First-principles data

Q: What does r2SCAN meta-GGA give for Ni3P (I-4)?
A: The energy of formation is -0.44 eV per atom.
Experiment gives it a formation enthalpy of -47.83 kcal/mol (298 K).